{"compound": "Mn2Pd5Si", "space_group": "Pbam", "method": "DFT (r2SCAN)", "Bader volume averaged over Mn sites [Å^3]": 10.6, "Bader volume averaged over Pd sites [Å^3]": 16.6, "Bader volume averaged over Si sites [Å^3]": 11.6}
{"compound": "calcite-type indium orthoborate", "system": "point defect V_O", "method": "r²SCAN with HSE06 band edges", "ε(2+/0) − E_v [eV]": 2.77, "E_c − ε(2+/0) [eV]": 1.94}
{"compound": "tribarium silicate (Ba3SiO5)", "space_group": "I4/mcm", "method": "derived from diffusion Monte Carlo on cohesion (with LDA's fixed nodes) and from the RPA on formation and cohesion (on r²SCAN's orbitals)", "RPA underestimation of the cohesive energy [eV atom⁻¹]": 0.21}
{"compound": "SrFeNpO5", "space_group": "C2/c", "method": "r²SCAN+U", "cell volume per atom [Å^3/atom]": 15.2}
{"compound": "GeSe3Si", "space_group": "C2/m", "system": "point defect P_Si", "method": "hybrid DFT (HSE06)", "ε(+/-) − E_v [eV]": 0.64, "E_c − ε(+/-) [eV]": 0.90}
{"compound": "Rb3Li2PbCl9", "space_group": "P-3m1", "method": "hybrid DFT (HSE06)", "calculated electronic band gap [eV]": 1.48}
{"compound": "potassium chlorite (KClO2)", "space_group": "Cmcm", "method": "DFT (r2SCAN)", "effective mass of electrons [m0]": 1.20}
{"compound": "Cu8Ga2Si", "space_group": "C2/m", "method": "DFT (r2SCAN)", "spectral extent of optical hyperbolicity [eV]": 0.00, "interband ε_2 averaged over 800–2500 nm": 25}
{"compound": "Ca2Mo3O8", "space_group": "P63mc", "method": "r²SCAN+U", "phonon cutoff frequency [cm^-1]": 665, "highest longitudinal-optic mode frequency at the Brillouin zone centre [cm^-1]": 665, "average phonon wavenumber [cm^-1]": 356, "θ_D (from mean phonon frequency) [K]": 683, "maximum phonon gap [cm^-1]": 25, "energy of zero-point lattice vibrations [meV atom⁻¹]": 66.2}
{"compound": "GeMgO4Zn", "space_group": "P4122", "method": "DFT (r2SCAN)", "specific heat at constant volume at 298 K [J/(g K)]": 0.559}
{"compound": "AlHf4N2S", "space_group": "P-6m2", "method": "DFT (r2SCAN)", "ρλ figure of merit along the worst transport axis [×10⁻¹⁶ Ω m²]": 32.2}
{"compound": "CaH6Sr2", "space_group": "P21/c", "method": "DFT (r2SCAN)", "calculated minimum direct band gap [eV]": 3.68}
{"compound": "FeGa6Rh5", "space_group": "Immm", "method": "DFT (r2SCAN)", "elastic stiffness constant C11 [GPa]": 308, "elastic stiffness constant C12 [GPa]": 150, "elastic stiffness constant C13 [GPa]": 120, "elastic stiffness constant C22 [GPa]": 301, "elastic stiffness constant C23 [GPa]": 149, "elastic stiffness constant C33 [GPa]": 300}
{"compound": "vanadium dioxide(M1)", "system": "(010) slab, O termination above V", "method": "DFT (r2SCAN)", "work function Φ [eV]": 6.17, "measured": "VO2 (P21/c): work function = 4.81 eV"}
{"compound": "BaTi2O5", "space_group": "Pnma", "system": "Ti vacancy, site 4c at 0.15 0.25 0.59, in the growth that favours it most", "method": "r²SCAN with HSE06 band edges", "formation energy at the VBM for charge state -2 [eV]": 9.13, "formation energy at the VBM for charge state -3 [eV]": 11.74, "formation energy at the VBM for charge state -4 [eV]": 14.38}
{"compound": "La3O3P", "space_group": "C2/m", "method": "DFT (r2SCAN)", "B/G": 3.22, "v_l [km/s]": 4.69, "v_t [km/s]": 2.20, "average sound velocity [km/s]": 2.47, "Debye characteristic temperature [K]": 268, "κ_L,min [W m-1 K-1]": 0.67}